Simulation summary

C12H15CuN3O5 (No. 2) was studied in r2SCAN+rVV10, where its nitrogen 2p occupation number per atom equals 3.7, its occupied N 2p band centre relative to the VBM equals -5.11 eV, its hydrogen 1s occupation number per atom equals 0.6, its occupied H 1s band centre relative to the VBM equals -6.26 eV, its copper 3d occupation number per atom equals 9.2 and its occupied Cu 3d band centre relative to the VBM equals -2.29 eV.